Simulation summary

Bi3CuS5 [C2/m, No. 12] by r2SCAN -> elastic constant C46 -1.5 GPa
Sr3Gd4O9 [R3, No. 146] by r2SCAN and HSE06 -> elastic constant C11 187 GPa, elastic constant C12 93.5 GPa, elastic constant C13 62.4 GPa, elastic constant C33 210 GPa, elastic constant C44 34.0 GPa, elastic constant C14 1.7 GPa
CaTm2S4 [Pnma] by r2SCAN -> elastic constant C11 116 GPa, elastic constant C12 41.3 GPa, elastic constant C13 52.5 GPa, elastic constant C22 153 GPa, elastic constant C23 34.4 GPa, elastic constant C33 115 GPa
ordered SnTe0.75Se0.25 [Cmmm, No. 65] by r2SCAN+rVV10 -> elastic constant C11 89.3 GPa, elastic constant C12 3.8 GPa, elastic constant C13 52.0 GPa, elastic constant C22 137 GPa, elastic constant C23 4.6 GPa, elastic constant C33 89.4 GPa
C24H20N4O4 [P-1, No. 2] by r2SCAN+rVV10 -> elastic constant C11 16.2 GPa, elastic constant C12 14.6 GPa, elastic constant C13 15.3 GPa, elastic constant C22 30.2 GPa, elastic constant C23 20.2 GPa, elastic constant C33 37.6 GPa
Ca2InN2 [C2/m, No. 12] by r2SCAN -> elastic constant C11 138 GPa, elastic constant C12 35.7 GPa, elastic constant C13 39.7 GPa, elastic constant C22 150 GPa, elastic constant C23 49.5 GPa, elastic constant C33 158 GPa
IrPtZn4Ge2 [P-6m2, No. 187] by r2SCAN -> elastic constant C11 239 GPa, elastic constant C12 173 GPa, elastic constant C13 54.9 GPa, elastic constant C33 250 GPa, elastic constant C44 33.3 GPa
C10H10N2O4 [P2_1/c, No. 14] by r2SCAN+rVV10 -> elastic constant C44 5.6 GPa, elastic constant C55 4.9 GPa, elastic constant C66 1.7 GPa, elastic constant C15 -5.7 GPa, elastic constant C25 -0.7 GPa, elastic constant C35 -1.5 GPa
C12H10Cd2N16 [P-1] by r2SCAN+rVV10 -> elastic constant C24 -3.1 GPa, elastic constant C25 -1.0 GPa, elastic constant C26 0.8 GPa, elastic constant C34 1.6 GPa, elastic constant C35 -5.3 GPa, elastic constant C36 0.6 GPa
BaZn2Sb2 [Pnma, No. 62] by r2SCAN+rVV10 -> elastic constant C44 26.2 GPa, elastic constant C55 21.3 GPa, elastic constant C66 26.6 GPa
Ti5O [C2/c, No. 15] by r2SCAN -> elastic constant C11 267 GPa, elastic constant C12 86.8 GPa, elastic constant C13 85.7 GPa, elastic constant C22 209 GPa, elastic constant C23 118 GPa, elastic constant C33 248 GPa
RhAsS [P213] by r2SCAN -> elastic constant C11 339 GPa, elastic constant C12 64.3 GPa, elastic constant C44 83.9 GPa
CsNbO3 (cesium niobate) [P2_1/c, No. 14] by r2SCAN -> elastic constant C11 106 GPa, elastic constant C12 35.1 GPa, elastic constant C13 33.4 GPa, elastic constant C22 66.2 GPa, elastic constant C23 28.6 GPa, elastic constant C33 49.5 GPa
CuWO3F2 [P2_1/m, No. 11] by r2SCAN -> elastic constant C46 -11.8 GPa
La2IrIn8 [P4/mmm, No. 123] by r2SCAN -> elastic constant C11 125 GPa, elastic constant C12 40.1 GPa, elastic constant C13 41.1 GPa, elastic constant C33 113 GPa, elastic constant C44 36.3 GPa, elastic constant C66 36.2 GPa
CaAcAl3O7 [P2_1, No. 4] by r2SCAN -> elastic constant C11 188 GPa, elastic constant C12 68.0 GPa, elastic constant C13 70.3 GPa, elastic constant C22 201 GPa, elastic constant C23 88.7 GPa, elastic constant C33 202 GPa
cubic hafnium oxide [Fm-3m, No. 225] by r2SCAN -> elastic constant C11 599 GPa, elastic constant C12 107 GPa, elastic constant C44 74.3 GPa
NiAuSe4 [P2/m] by r2SCAN -> elastic constant C11 62.3 GPa, elastic constant C12 23.5 GPa, elastic constant C13 16.5 GPa, elastic constant C22 136 GPa, elastic constant C23 34.7 GPa, elastic constant C33 69.3 GPa
Fe5Rh [C2/m, No. 12] by r2SCAN -> elastic constant C46 8.4 GPa
LaMgRh [Pnma, No. 62] by r2SCAN -> elastic constant C44 23.2 GPa, elastic constant C55 24.6 GPa, elastic constant C66 35.9 GPa
BiCrO4F [C2/m] by r2SCAN -> elastic constant C46 -0.7 GPa
C9H12OS5 [P-1] by r2SCAN+rVV10 -> elastic constant C44 9.1 GPa, elastic constant C55 8.7 GPa, elastic constant C66 7.4 GPa, elastic constant C14 -0.8 GPa, elastic constant C15 -3.5 GPa, elastic constant C16 3.0 GPa
AgNbO(SeO3)2 [Cmcm, No. 63] by r2SCAN+rVV10 -> elastic constant C11 62.8 GPa, elastic constant C12 35.5 GPa, elastic constant C13 23.0 GPa, elastic constant C22 63.1 GPa, elastic constant C23 23.4 GPa, elastic constant C33 221 GPa
MgZr4Rh5 [P4/mmm, No. 123] by r2SCAN -> elastic constant C11 176 GPa, elastic constant C12 156 GPa, elastic constant C13 138 GPa, elastic constant C33 193 GPa, elastic constant C44 45.5 GPa, elastic constant C66 58.7 GPa